DFT results

With DFT (r2SCAN), we obtain for InNbRh2 (Fm-3m, #225) an average spin moment per Rh atom including induced moments of 0.56 Bohr magnetons. With DFT (r2SCAN), we obtain for NiSe4V2 (C2/m, #12) (remark: With all its spins parallel, the crystal lies 20 meV per spin above this order in r2SCAN, which is far more than in the model. So its spins don't follow the model, and none of these values can be relied on) an average spin moment per Ni atom including induced moments of 1.52 Bohr magnetons and an average spin moment per V atom including induced moments of 1.97 Bohr magnetons. Calculations on Cl8CuFe2 (C2/m, #12) with r2SCAN+U+rVV10 yield an average spin moment per Cu atom including induced moments of 1 Bohr magnetons and an average spin moment per Fe atom including induced moments of 5 Bohr magnetons. Calculations on Sr2Ti2O5 (Cmmm) with DFT (r2SCAN) yield an average spin moment per Ti atom including induced moments of 0.77 Bohr magnetons.